{"formula": "LuTa8Ru", "sg": "P4/nmm, #129", "xc": "DFT-r2SCAN", "conventional cell volume [Å³]": 369.8, "number of atoms in the cell": 20}
{"formula": "LaPt5Ge2", "sg": "Immm, #71", "xc": "DFT-r2SCAN", "conventional cell volume (Z = 2) [Å³]": 284.5}
{"formula": "CsKLi2Sn2S4", "sg": "Cm, #8", "xc": "DFT-r2SCAN", "conventional cell volume (20 atoms) [Å³]": 561.6}
{"formula": "NiVS2", "sg": "P2/c, #13", "xc": "DFT-r2SCAN", "conventional cell volume [Å³]": 118.0, "number of atoms in the cell": 8}
{"formula": "Hf2NbN3", "sg": "P-3m1, #164", "xc": "PET-MAD-S 1.6 (machine-learned potential)", "conventional cell volume [Å³]": 68.42, "number of atoms in the cell": 6}
{"formula": "TaCuPtPd", "sg": "I-4m2", "xc": "DFT-r2SCAN", "conventional cell volume (8 atoms) [Å³]": 117.6}
{"formula": "CsBa2Ta3O10", "sg": "P4/mmm", "xc": "DFT-r2SCAN", "conventional cell volume [Å³]": 249.8, "number of formula units Z": 1}
{"formula": "Fe7Co", "sg": "R-3m, #166", "xc": "DFT-r2SCAN", "conventional cell volume (hexagonal axes, 24 atoms) [Å³]": 278.1}
{"formula": "Mg2LiInSe4", "sg": "Cm", "xc": "DFT-PBEsol", "conventional cell volume [Å³]": 415.5, "number of formula units Z": 2, "volume per atom [Å³]": 25.97}
{"formula": "RbCr2F6", "sg": "C2/c, #15", "xc": "r2SCAN+U", "conventional cell volume [Å³]": 559.1, "number of atoms in the cell": 36}
{"formula": "Cu2HgGa", "sg": "P4/nmm, #129", "xc": "DFT-r2SCAN", "conventional cell volume (Z = 2) [Å³]": 119.7}
{"formula": "RbK2P", "sg": "Fm-3m, #225", "xc": "DFT-HSE06", "conventional cell volume [Å³]": 518.6, "number of formula units Z": 4, "volume per atom [Å³]": 32.41}